orthorhombic Ca2NiPtGa in Imm2, #44 | r²SCAN+rVV10 | cell volume 198.5 Å³ | number of formula units Z 2
tetragonal Pt2Cu2Al in I4/mmm, #139 | GGA-PBEsol | cell volume (Z = 2) 131.8 Å³
triclinic C12H12HgN6O8 in P-1, #2 | r²SCAN+rVV10 | unit cell volume 769.1 Å³ | number of atoms in the cell 78
Zn3PbTe4 in P-43m | r²SCAN | unit cell volume (Z = 1) 264.3 Å³ | volume per atom 33.04 Å³
orthorhombic Mg3Te2Se in Immm, #71 | r²SCAN+SOC | unit-cell volume (12 atoms) 292.6 Å³
cubic Sn4AsP3 in Pm-3m, #221 | GGA-PBE | volume of the unit cell 180.4 Å³ | number of formula units Z 1
triclinic RbHgBiBr3Cl3 in P1, #1 | MACE-MPA-0 (machine-learned potential) | conventional cell volume (Z = 1) 352.5 Å³
hexagonal HfAlSi in P-62m, #189 | GGA-PBEsol | cell volume (Z = 3) 146.0 Å³
monoclinic ordered In0.5Ga0.5P in Cm, #8 | PET-OMAD-S (machine-learned potential) | unit cell volume (24 atoms) 542.9 Å³
Pb2HfZrO6 in P4/mmm | GGA-PBEsol | volume of the conventional unit cell 140.9 Å³ | number of atoms in the cell 10
Y2TiNiO6 in P21/c | GGA-PBE | cell volume V (Z = 2) 228.2 Å³
Sr3In4Al2 in C2/m | MACE-MPA-0 (machine-learned potential) | unit-cell volume (18 atoms) 529.6 Å³
trigonal Ta3W2CN4 in P3m1, #156 | r²SCAN | cell volume V (Z = 1) 106.1 Å³ | volume per atom 10.61 Å³
monoclinic Mg10TlGa in C2, #5 | PET-MAD-S 1.6 (machine-learned potential) | unit cell volume (24 atoms) 530.2 Å³
cubic Ti3Ni3Sb4 in I-43d, #220 | r²SCAN+rVV10 | unit cell volume 690.4 Å³ | number of formula units Z 4
cubic TiAu2Zn in Fm-3m, #225 | r²SCAN | volume of the conventional unit cell (Z = 4) 259.2 Å³ | volume per atom 16.20 Å³
scheelite-type BaWO4 in I41/a, #88 | GGA-PBEsol | unit cell volume (Z = 4) 394.5 Å³
tetragonal CaTiNiAs2 in I-4m2, #119 | optB86b-vdW | unit-cell volume (Z = 2) 187.3 Å³
tetragonal Rh4CuAl5 in P4/mmm, #123 | BLYP | unit cell volume (10 atoms) 140.2 Å³
tetragonal Sr2ZrPbO6 in P4/mmm, #123 | SevenNet-l3i5 (machine-learned potential) | conventional cell volume 152.5 Å³ | number of atoms in the cell 10
L11 NiCu | EAM (force field) | volume of the conventional unit cell (hexagonal axes, 6 atoms) 68.44 Å³
rhombohedral Sb2Se2Te in R3m, #160 | PBE+D3 | unit cell volume (hexagonal axes, 15 atoms) 431.4 Å³
NaCl-type BaSe | GGA-PBE | unit cell volume (Z = 4) 297.2 Å³
AlSi2Bi in C2/m | r²SCAN+rVV10 | volume of the conventional unit cell 2216 Å³ | number of formula units Z 24